zavaritskite (BiOF) [P4/nmm], gap: HSE06, wavelength: 589, thickness: 500 by r2SCAN with spin-orbit coupling, by independent particles and with the shift to HSE06's gap, where absorption reaches 1 per μm (remark: 0.53 eV above the gap) => optical absorption edge (taken at α = 1 μm⁻¹, SOC included) 4.57 eV